* CeGdPt6 (space group P4/mmm, no. 123): r2SCAN average Bader charge of Ce 1.63 e, average Bader charge of Gd 1.66 e, average Bader charge of Pt -0.55 e
* VRhIr2 (space group Amm2, no. 38): r2SCAN average Bader charge of V 1.36 e, average Bader charge of Rh -0.28 e, average Bader charge of Ir -0.54 e
* Sc4Co3Au (space group P4/mmm): r2SCAN average Bader charge of Sc 1.50 e, average Bader charge of Co -1.33 e, average Bader charge of Au -1.98 e
* Sc3Zr2N4 (space group C2/m, no. 12): r2SCAN average Bader charge of Sc 1.73 e, average Bader charge of Zr 1.32 e, average Bader charge of N -1.95 e
* PbMnInBr5 (space group C2/c): r2SCAN+U+rVV10 average Bader charge of Pb 1.22 e, average Bader charge of Mn 1.32 e, average Bader charge of In 0.77 e, average Bader charge of Br -0.66 e
* Nb2Rh4Zn3 (space group C2/m, no. 12): r2SCAN average Bader charge of Nb 1.36 e, average Bader charge of Rh -0.79 e, average Bader charge of Zn 0.15 e
* ZrNiAl-type ErAgSn: r2SCAN average Bader charge of Er 1.54 e, average Bader charge of Ag -0.53 e, average Bader charge of Sn -1.01 e
* CuAuIn2S4 (space group Fmm2, no. 42): r2SCAN average Bader charge of Cu 0.54 e, average Bader charge of Au 0.09 e, average Bader charge of In 1.32 e, average Bader charge of S -0.82 e